First-principles data

The (110) facet of Au1 Ta1 [P4/mmm, No. 123] was studied in r²SCAN, where its electron work function equals 4.4 eV.

Within r²SCAN, the (10-10) facet of Au1 Nd1 Sb1 [P63/mmc, No. 194] (outermost layer AuSb, subsurface 2 Nd) is found to have an electron work function of 4.6 eV.